Computed values

* Fm-3m CaF2(110) on Fm-3m Al(110): r2SCAN+rVV10 (remark: an idealized interface; this method failed its lab check) clamped-ion interfacial 1/C 1.0 m²/F, ΔEOT in the optical (ion-clamped) limit 0.4 Å
* Zr4NbGa3 (I4/mcm), (100) surface, ending in Zr over Ga: r²SCAN work function 3.73 eV
* ScGa7N8 (Cm), Ga self-interstitial, at the chemical potential limit most favorable to the defect: r2SCAN with HSE06 band edges (remark: further charges may be stable) E_form at the VBM (q = +2) 1.55 eV, E_form at the VBM (q = +1) 3.75 eV
* KLaIn2Br6 (R3): GGA-PBEsol lowest optical-branch frequency at the BZ center (negative for an imaginary mode) 31.27 cm⁻¹, mean electronic dielectric constant ε_∞ 3.810, long-wavelength index of refraction (isotropic average) 1.952, optical anisotropy Δn (n_e − n_o) -0.042
* LiInGaI3 (P21/m): r2SCAN+rVV10 E_hull 88 meV per atom, cohesive energy E_c 2.62 eV/atom, density 4.41 g cm⁻³, energy of formation including the spin-orbit interaction -0.666 eV/atom
* Ag2Ga2Se3S (C2), (001) surface plane, top layer Se, then Ga, from the bulk band edges: r²SCAN VBM depth below vacuum 5.82 eV
* LaSb3O9 (Cmcm), Mg at the La position, at the chemical potential limit most favorable to the defect: r2SCAN with HSE06 band edges (remark: further charges may be stable) defect formation enthalpy with the Fermi energy at midgap 2.84 eV
* CaSc5Se6 (C2/m): r²SCAN small-sphere absorption in water over the 400–700 nm range 27 μm²/μm³, small-sphere absorption in water over the 700–1350 nm range 18 μm²/μm³
* Cs(110) on top of MnBi(10-10): r2SCAN+rVV10 W_sep 0.96 J/m^2, minimum distance across the interface d_min 3.71 Å, Φ(Cs) − Φ(MnBi) -2.21 eV
* CoRh4Pt (P4/mmm): r2SCAN + SOC m_L(Co) with spins along the c direction 0.095 Bohr magnetons, orbital moment per Co atom (M ∥ a) 0.087 Bohr magnetons
* Rb3Y2PuO6 (C2/m): HSE06 calculated band gap 2.45 eV
* CoGaCr4S8 (F-43m): r²SCAN (remark: without LO-TO splitting) ω_max(Γ) 382 cm⁻¹